Compound	Symmetry	Method	Total magnetic moment per formula unit [μ_B]
RaSr2(O2)3	P-1	r²SCAN	0.00